1. (10-1)-oriented europium thiosilicate surface in P2<sub>1</sub>/m, No. 11: RPBE hydrogen adsorption energy calculated with the RPBE functional 1.03 eV
2. (010)-oriented M'-yttrium tantalate surface in P2/c, No. 13: RPBE hydrogen adsorption energy calculated with the RPBE functional 1.70 eV
3. Pt-Cu compound PtCu in P6<sub>3</sub>/mmc, No. 194, (0001) slab: RPBE hydrogen adsorption energy calculated with the RPBE functional -0.21 eV, RPBE-calculated adsorption energy E<sub>ads</sub> for CO -0.95 eV, relative adsorption energy E<sub>ad</sub>(H) − E<sub>ad</sub>(CO) at the RPBE level 0.74 eV
4. (011)-oriented MnP-type palladium monosilicide surface: RPBE hydrogen adsorption energy calculated with the RPBE functional -0.49 eV, sulfur adsorption energy calculated with the RPBE functional -0.78 eV, ΔE_H* − ΔE_S* (RPBE) 0.29 eV
5. (013)-oriented Sc<sub>3</sub>AsS surface in Pnma, No. 62, slab: large: RPBE hydrogen adsorption energy calculated with the RPBE functional -1.17 eV, RPBE-calculated adsorption energy E<sub>ads</sub> for CH<sub>3</sub> -0.36 eV, relative adsorption energy E<sub>ad</sub>(H) − E<sub>ad</sub>(CH<sub>3</sub>) at the RPBE level -0.81 eV
6. Pd4InAl in P21/m, (001) surface: RPBE hydrogen adsorption energy calculated with the RPBE functional -0.21 eV